Calculated properties

- MgAu2TiO4 (C2/m): DFT-HSE06 theoretical Eg 1.32 eV
- BiTi2Hf (P4/mmm): DFT-r2SCAN DOS(EF) 0.82 per eV per atom